DFT results

Compound	Symmetry	System	Method	Substitution energy E$_{sub}$ [eV]
ordered Cd$_{0.5}$Zn$_{0.5}$O	I$\bar{4}$2d, No. 122	Al$_{\mathrm{Zn}}$, 1 out of 8	r2SCAN	-3.9